Computed values

Within DFT (r2SCAN), Sc$_2$Hf$_3$TiN$_6$ in C2/m is found to have a B$_0$ of 250 GPa. Within r2SCAN+rVV10, AsTeCl in P3m1 is found to have an average on-site IFC (As) of 102 N/m, an average on-site IFC (Te) of 109 N/m and an average on-site IFC (Cl) of 34 N/m. TiTe$_3$ in Cmcm was studied in r2SCAN+rVV10, where its L* (CIELAB colour) equals 74, its CIELAB a* equals -1, its CIELAB b* equals -7 and its C* value in CIELAB color space equals 7. BaCaGe$_3$ in Cmcm was studied in DFT (r2SCAN), where its V/N equals 27.3 Å^3/atom. Within DFT (r2SCAN), NbVGeC in P$\bar{3}$m1 is found to have a stiffness matrix element C$_{11}$ of 292 GPa, a stiffness matrix element C$_{12}$ of 135 GPa, a stiffness matrix element C$_{13}$ of 151 GPa, a stiffness matrix element C$_{33}$ of 291 GPa, a stiffness matrix element C$_{44}$ of 159 GPa and a stiffness matrix element C$_{14}$ of -11.4 GPa. Within PET-OMat-S+D3(BJ) (machine-learned potential), NaZnTeH in R$\bar{3}$m is found to have a B$_0$ of 29 GPa. In the lab, KI (NaCl type, Fm-3m) shows a formation enthalpy of -78.3 kcal/mol (298 K). Within r2SCAN+rVV10, CsCl-type KI is found to have an E$_f$ of -1.65 eV atom⁻¹. Within r2SCAN with HSE06 band edges, a Eu/CdS(10$\bar{1}$0) stack (remark: this method failed a lab check: a barrier's change between two contacts on one III–V crystal; this method failed a lab check: a barrier's change between two nitrides or other such compounds on Si or Ge) is found to have an n-SBH of -0.16 eV and a p-SBH of 2.33 eV. Within DFT (PBEsol), ZrFeRhGa in F-43m (-0.75% biaxial strain in the (001) plane) is found to have a lowest zone-center optical phonon frequency (negative if imaginary) of 191.3 cm-1. Within a learned potential, amorphous Si85Ta15 oxynitride with 26% N is found to have a mass density of 3.322 g/cc, an atomic density of 71.439 atoms/nm³ and a mean coordination of the cations of 4.134. Within r2SCAN + SOC, β-In$_2$S$_3$ is found to have an undoped Seebeck coefficient at 900 K of -667 uV/K. Within r2SCAN + SOC, p-type carriers in α-Na$_2$PtO$_3$ in C2/c is found to have a 300 K Seebeck coefficient when doped to 1e+18 carriers per cubic centimeter of 738 uV/K, a 300 K Seebeck coefficient when doped to 1e+19 carriers per cubic centimeter of 540 uV/K, a 300 K Seebeck coefficient when doped to 1e+20 carriers per cubic centimeter of 343 uV/K and a 300 K Seebeck coefficient when doped to 1e+21 carriers per cubic centimeter of 158 uV/K. Ca$_2$Zr$_7$O$_{16}$ in R$\bar{3}$ was studied in DFT (r2SCAN), where its mean atoms-in-molecules (AIM) basin volume for Ca equals 12.0 Å3, its mean atoms-in-molecules (AIM) basin volume for Zr equals 10.0 Å3 and its mean atoms-in-molecules (AIM) basin volume for O equals 13.5 Å3. CsFeO2 in Pna21 was studied in r2SCAN+U, where its E$_f$ equals -1.69 eV atom⁻¹. IrSiS in P2$_1$/c was studied in DFT (r2SCAN), where its computed E$_g$^dir equals 1.496 eV. Within r2SCAN+rVV10, TaB(010) (Cmcm) on LaMg(110) (Pm$\bar{3}$m) is found to have a work of separation of 3.23 J/m², a shortest interatomic distance across the interface of 2.80 angstrom and a contact potential difference Φ(TaB) − Φ(LaMg) of 1.29 eV.